{"compound": "Os", "space_group": "P63/mmc", "method": "PET-OMat-S (machine-learned potential)", "unit cell volume [Å³]": 28.72, "number of atoms in the cell": 2}
{"compound": "MnCaF₅", "space_group": "C2/c", "method": "r²SCAN+U", "unit cell volume [Å³]": 406.0, "number of formula units Z": 4, "volume per atom [Å³]": 14.50}
{"compound": "Ti₃Mn₂N₅", "space_group": "P4/mmm", "method": "r²SCAN+U", "unit cell volume (Z = 4) [Å³]": 386.4}
{"compound": "SnCuNd₃S₇", "space_group": "P6₃", "method": "r2SCAN", "unit cell volume [Å³]": 548.2, "number of atoms in the cell": 24, "volume per atom [Å³]": 22.84}
{"compound": "disilicon dinitride oxide", "space_group": "Cmc2₁", "method": "MS2", "unit cell volume [Å³]": 236.8, "number of atoms in the cell": 20}
{"compound": "Ta₃Sr₂KO₁₀", "space_group": "P4/mmm", "method": "HSE06", "unit cell volume (Z = 1) [Å³]": 234.6}
{"compound": "NpSr₂Na₃O₆", "space_group": "C2/m", "method": "r2SCAN", "unit cell volume [Å³]": 364.3, "number of formula units Z": 2, "volume per atom [Å³]": 15.18}
{"compound": "NiSi₂Sb", "space_group": "P3m1", "method": "r²SCAN+rVV10", "unit cell volume (80 atoms) [Å³]": 1419}